DFT results

crystal; symmetry; method; remark; result
Cr₃N₈Nb₂Ti₃; Pm, #6; r2SCAN; another spin order may be lower; total magnetic moment per formula unit 6.41 μB
Co3N; P6322; PBE; other calculations of this phase find no net moment; magnetic moment per formula unit 2.93 μB
Co₃Li₂NbO₈; P6₃mc, #186; PBE+U; -; magnetic moment 0.00 μB per formula unit
Mn₂Rh₂S₅; C2/m, #12; r²SCAN+rVV10; the magnetic order is undecided; total magnetic moment per formula unit 0.00 μB
AlCoPt₂; P4/mmm, #123; HSE12; other calculations of this phase find no net moment; total spin moment 2.10 μB/formula unit
C₂LaOs₂; Fddd, #70; r2SCAN; -; magnetic moment 0.00 μB per formula unit
IIrTe; Pmmn, #59; r²SCAN+rVV10; -; total magnetic moment per formula unit 0.00 μB
Na₂O₇W₂; P1̄, #2; r²SCAN+rVV10; -; total spin moment 0.00 μB/formula unit
kesterite Cu₂S₄SiZn; -; HSE06+D3; -; net magnetic moment 0.00 μB per formula unit
Sc(OH)2Br; P-3m1; r²SCAN+rVV10; -; magnetic moment 0.00 μB per formula unit
AlAsBeTe; R3m, #160; r2SCAN; -; total magnetic moment per formula unit 0.00 μB
CsMn2P2; I4/mmm; PBEsol; other calculations of this phase find no net moment; net magnetic moment 3.65 μB per formula unit